Calculated properties

Q: What does DFT (r2SCAN) give for F on O's site next to Ga on Al's site in theta-Al2O3 (space group C2/m)?
A: The lowest energy found relative to the nearest pair (charge +1, 3.14 Å apart) is -0.02 eV, the lowest energy found relative to the nearest pair (charge +1, 3.21 Å apart) is -0.03 eV, the lowest energy found relative to the nearest pair (charge +1, 3.4 Å apart) is -0.03 eV, the lowest energy found relative to the nearest pair (charge +1, 4.14 Å apart) is -0.06 eV and the lowest energy found relative to the nearest pair (charge +1, 4.28 Å apart) is -0.05 eV.

Q: What does PET-OMat-S (machine-learned potential) give for Mg<sub>3</sub>Cu<sub>3</sub>Bi<sub>4</sub> (space group P-43m)?
A: The lowest optical phonon at the zone centre (negative if imaginary) is -41.63 cm⁻¹.

Task: estimate the DFT (r2SCAN) result for Pr<sub>2</sub>ZnSb<sub>4</sub> (space group P-4m2).
Answer: ratio of the second-greatest to the greatest of the three principal plasma energies 1, share of sunlight that a flat surface absorbs 48 %, transmittance of daylight through a film 10 nm thick 29 %, plasmonic quality −ε1/ε2 at 633 nm 0.00, reflectance at 633 nm 45 % and contrast of the reflectance between polarisations at 633 nm 1 points

Q: What does r2SCAN+U give for double perovskite NiMnSc<sub>2</sub>O<sub>6</sub>?
A: The isochoric specific heat at 298 K is 0.620 J/(g K).

Q: What does DFT (r2SCAN) give for ZrCoNiSn (space group F-43m)?
A: The mean Bader charge (Zr) is 1.45 e, the mean Bader charge (Co) is -0.58 e, the mean Bader charge (Ni) is -0.71 e and the mean Bader charge (Sn) is -0.16 e.

Task: estimate the DFT (r2SCAN) result for CaLaFeVO<sub>6</sub> (space group Pc).
Answer: elongation of the equilibrium shape 1.03, flatness of the equilibrium shape 1.036, mean surface energy of the equilibrium shape 1.13 J/m², formation energy of a 5 nm particle -2.790 eV per atom and sphericity of the equilibrium shape 0.95

Task: estimate the DFT (r2SCAN) result for V<sub>6</sub>Mo<sub>2</sub>Mn (space group C2/m).
Answer: field gradient Vzz (Mo) -3.81 ×10²¹ V/m², field gradient's asymmetry (Mo) 0.77, quadrupole coupling size (Mo) 2.03 MHz, highest NQR line (Mo) 0.557 MHz, field gradient Vzz (Mn) 0.59 ×10²¹ V/m² and field gradient's asymmetry (Mn) 0.02

Q: What does r2SCAN+rVV10 give for AgInP<sub>2</sub>Se<sub>6</sub> (space group P-31c)?
A: The rms displacement along one axis at 0 K (Ag) is 0.061 Å, the rms displacement along one axis at 0 K (In) is 0.044 Å, the rms displacement along one axis at 0 K (P) is 0.047 Å and the rms displacement along one axis at 0 K (Se) is 0.047 Å.

Q: What does DFT (r2SCAN) give for BeGeN<sub>2</sub> (space group Pna2<sub>1</sub>)?
A: The mean longitudinal polar phonon is 107 meV.

Q: What does DFT (r2SCAN) give for CuPO<sub>3</sub> (space group C2/m)?
A: The hole mass (along b) is 3.1 m_e and the hole mass (at 9° from [10−1]) is 22 m_e.

Task: estimate the r2SCAN with HSE06 band edges result for the H interstitial in CuNb<sub>13</sub>O<sub>33</sub> (space group C2/m) (remark: By its imaginary polar vibration the perfect crystal would distort at 0 K, and these numbers are for the undistorted form).
Answer: transition level below conduction band (+1/0) 0.00 eV

Q: What does DFT (r2SCAN) give for LiAgF<sub>4</sub> (space group C2/m)?
A: The energy above hull is 10 meV/atom, the cohesive energy is 3.21 eV/atom and the density is 4.32 g/cm³.

Q: What does DFT (r2SCAN) give for Li<sub>2</sub>MnUSe<sub>4</sub> (space group P2/m)?
A: The effective density of valence states at 300 K is 1.8e+20 per cm³, the distance to the next valence band of its spin is 0.28 eV and the distance to the valence top of the other spin is 1.26 eV.

Q: What does r2SCAN+U and HSE06 give for Mg2SnVO6 (space group P1) (remark: signs depend on the cell's orientation)?
A: The piezoelectric strain coefficient (d11) is 1.9 pC/N, the piezoelectric strain coefficient (d12) is 0.9 pC/N, the piezoelectric strain coefficient (d13) is 0.7 pC/N, the piezoelectric strain coefficient (d14) is -4.3 pC/N, the piezoelectric strain coefficient (d15) is 10.8 pC/N and the piezoelectric strain coefficient (d16) is -7.6 pC/N.

Task: estimate the DFT (r2SCAN) result for Ti<sub>5</sub>NiRh<sub>4</sub> (space group P4/mmm).
Answer: net magnetic moment 0.0 μB/atom

Task: estimate the r2SCAN+rVV10 result for Sb<sub>8</sub>Se<sub>3</sub>S<sub>9</sub> (space group P-1).
Answer: bulk over shear modulus 1.81, longitudinal sound speed 3.21 km/s, transverse sound speed 1.81 km/s, mean sound speed 2.01 km/s, Debye temperature 204 K and minimum lattice thermal conductivity 0.44 W/(m K)

Task: estimate the HSE06 + spin-orbit coupling result for free carriers (electrons) in SrMgSn (space group Pnma).
Answer: Seebeck coefficient at 600 K (doping 1e+18 per cm³) -45 μV/K, Seebeck coefficient at 600 K (doping 1e+19 per cm³) -64 μV/K, Seebeck coefficient at 600 K (doping 1e+20 per cm³) -142 μV/K and Seebeck coefficient at 600 K (doping 1e+21 per cm³) -72 μV/K

Q: What does DFT-PBEsol give for KNaTa2O6 (space group Amm2) (at 7.5 GPa)?
A: The mean electronic relative permittivity is 5.338 and the long-wavelength refractive index (mean over directions) is 2.311.

Task: estimate the DFT (r2SCAN) result for WMnAl (space group I4mm).
Answer: shear modulus 121 GPa, Young's modulus 296 GPa, Poisson ratio 0.22, density 10.9 g/cm³, hydrostatic bulk modulus 178 GPa and universal anisotropy index 0.30

Task: estimate the DFT-PBEsol result for Zn<sub>3</sub>STe<sub>2</sub> (space group C222).
Answer: lowest optical phonon at the zone centre (negative if imaginary) 43.59 cm⁻¹, mean lattice thermal conductivity at 300 K 3.267 W/(m K) and mean lattice thermal conductivity at 300 K with a single isotope of each element 3.304 W/(m K)

Task: estimate the r2SCAN + spin-orbit coupling result for free carriers (electrons) in tysonite LaF<sub>3</sub> (space group P-3c1) (remark: The electrons are so heavy that they may hop rather than move in bands, which the calculation assumes).
Answer: Seebeck coefficient at 600 K (doping 1e+18 per cm³) -896 μV/K, Seebeck coefficient at 600 K (doping 1e+19 per cm³) -697 μV/K, Seebeck coefficient at 600 K (doping 1e+20 per cm³) -499 μV/K and Seebeck coefficient at 600 K (doping 1e+21 per cm³) -300 μV/K

Q: What does r2SCAN with HSE06 band edges give for a Bi vacancy in rhombohedral AgBiSe<sub>2</sub> (at the chemical potential limit most favorable to the defect) (remark: further charges may be stable)?
A: The formation energy with Fermi level at valence band top (charge +1) is 1.22 eV and the formation energy with Fermi level at valence band top (charge -3) is 1.46 eV.

Task: estimate the HSE06 + spin-orbit coupling result for K<sub>2</sub>Cu<sub>2</sub>ThS<sub>4</sub> (space group C2/m).
Answer: undoped conductivity over relaxation time (best conducting, 900 K) 0.00011 ×10¹⁸ per Ω m s, undoped conductivity over relaxation time (second, 900 K) 4.2e-05 ×10¹⁸ per Ω m s and undoped conductivity over relaxation time (third, 900 K) 5.9e-06 ×10¹⁸ per Ω m s

Q: What does HSE06 + spin-orbit coupling give for electrons in K2ZrGe2O7 (space group C2/c)?
A: The highest power factor over relaxation time (300 K) is 3.9 ×10¹⁰ W/(m K² s), the highest power factor over relaxation time (600 K) is 8.9 ×10¹⁰ W/(m K² s) and the highest power factor over relaxation time (900 K) is 15 ×10¹⁰ W/(m K² s).